1. In$_{4}$PAsSb$_{2}$ (No. 8): DFT-r2SCAN In–neighbour distance averaged over the 4 closest atoms 2.725 angstrom